Simulation summary

CaAuSi in Pmma; DFT-r2SCAN; unit cell volume (Z = 2): 132.7 Å³